Calculated properties

Formula  Space group  Method  Remark  Result
Ta5Rh  P4/mmm  vdW-DF2  -  unit-cell volume (6 atoms) 111.5 Å³
CeCoGa5  P4/mmm  r²SCAN  -  cell volume V 123.6 Å³; number of atoms in the cell 7
ScTe4  P4/mcc  OFR2  -  volume of the conventional unit cell 306.8 Å³; number of formula units Z 2; volume per atom 30.68 Å³
In4Ga2P3Bi3  Pmm2  PBEsol  -  cell volume 349.7 Å³; number of formula units Z 1; volume per atom 29.14 Å³
1T-platinum diselenide  -  r2SCAN+rVV10  -  conventional cell volume (Z = 1) 63.35 Å³
Ba2TiGeO6  P4/mmm  PBEsol  -  volume of the conventional unit cell 122.0 Å³; number of atoms in the cell 10; volume per atom 12.20 Å³
Zn3Cd5Hg2Se2Te8  Pm  PET-OMat-S (machine-learned potential)  -  unit cell volume 661.0 Å³; number of formula units Z 1
Pd6Ga2Al  P42/mnm  r²SCAN  -  conventional cell volume 260.1 Å³; number of formula units Z 2
FeSi-type osmium monosilicide  P213  PW91  -  unit cell volume (Z = 4) 111.1 Å³; volume per atom 13.89 Å³
Y6Cd2AlIn3  I4mm  r²SCAN  -  volume of the conventional unit cell 620.6 Å³; number of atoms in the cell 24; volume per atom 25.86 Å³
zinc-blende tin carbide  -  PBEsol  -  volume of the unit cell 127.1 Å³; number of atoms in the cell 8
Nb2V3Pt  Cmmm  r²SCAN  -  volume of the unit cell (12 atoms) 180.7 Å³
FeCo2Pt3  Cm  MACE-MPA-0 (machine-learned potential)  doubtful  cell volume 166.2 Å³; number of formula units Z 2
AgSn2As3  Cc  r2SCAN+rVV10  -  unit cell volume (24 atoms) 658.3 Å³; volume per atom 27.43 Å³
NiAs-type manganese selenide  -  PBE  -  unit-cell volume 76.33 Å³; number of atoms in the cell 4; volume per atom 19.08 Å³
Na2CaTe2O8  P2  r²SCAN  -  unit-cell volume 204.0 Å³; number of atoms in the cell 13; volume per atom 15.69 Å³
BaCo2Ga5  Immm  PET-OMat-S (machine-learned potential)  -  conventional cell volume (Z = 2) 306.9 Å³
CuBiO2  P21/m  PBEsol  -  unit-cell volume (Z = 2) 127.0 Å³
MnGa(AsO4)2  C2/c  HSE06  -  unit cell volume 756.0 Å³; number of formula units Z 4
rock-salt lanthanum antimonide  -  SCAN  -  unit cell volume (8 atoms) 279.3 Å³
Cd2SeBr2  P3m1  HSE06+D3  -  volume of the conventional unit cell 139.6 Å³; number of formula units Z 1
Tl2Te  C2/c  vdW-DF3-opt2  -  unit cell volume 4405 Å³; number of atoms in the cell 132; volume per atom 33.37 Å³
LiVPO4  P4122  r²SCAN  -  cell volume 259.0 Å³; number of formula units Z 4
KAs  P212121  r2SCAN+rVV10  -  unit cell volume (Z = 8) 488.0 Å³
C4H14F2CoN2O6  P21/c  r²SCAN  -  cell volume (Z = 2) 476.8 Å³
ZrTa7Al4C4  Cm  PBEsol  -  volume of the conventional unit cell 461.5 Å³; number of atoms in the cell 32; volume per atom 14.42 Å³
Ni4HgGe  P-6m2  PET-OMat-S (machine-learned potential)  -  cell volume V (Z = 1) 78.65 Å³; volume per atom 13.11 Å³
NbMn  Cmmm  PET-OMat-S (machine-learned potential)  -  unit cell volume (4 atoms) 58.99 Å³
KNaPbHgCl6  R3  LAK  -  cell volume (hexagonal axes) 876.5 Å³; number of atoms in the cell 30; volume per atom 29.22 Å³
LiPb3  I4/mmm  r²SCAN  -  cell volume V 223.5 Å³; number of formula units Z 2
infinite-layer LaNiO2  -  SevenNet-0 (machine-learned potential)  -  unit-cell volume (Z = 1) 53.62 Å³
Ni5Ru2  C2/c  r²SCAN  -  volume of the unit cell (28 atoms) 320.9 Å³